Calculated properties

Formula  Symmetry  Theory  Remark  Pugh's ratio B/G  Longitudinal sound velocity [km s⁻¹]  Transverse sound velocity [km s⁻¹]  Debye sound velocity vD [km s⁻¹]  Debye temperature [K]  Amorphous limit of the lattice thermal conductivity [W/mK]
HfNbAg2Ge4  P4mm, tetragonal  r2SCAN meta-GGA  metallic, and in good metals electrons carry most of the heat  1.95  4.77  2.63  2.94  338  0.84